Simulation summary

formula, space group, method, result
monoclinic Cu2S2Se2SiZn, "C2, monoclinic", harmonic phonons in HSE06 (as a correction to r2SCAN's), "mean phonon wavenumber at the HSE06 level 204 cm-1; ZPE (HSE06) 38.0 meV atom⁻¹; lowest phonon frequency at cell-doubling wavevectors (HSE06, negative if imaginary) 55 cm-1; maximum phonon frequency (HSE06) 519 cm-1"
NdGaO3, Pnma, harmonic phonons in HSE06 (as a correction to r2SCAN's), "mean phonon wavenumber at the HSE06 level 328.8 cm-1; ZPE (HSE06) 61.1 meV atom⁻¹; lowest phonon frequency at cell-doubling wavevectors (HSE06, negative if imaginary) 70 cm-1; highest phonon frequency calculated with HSE06 698 cm-1"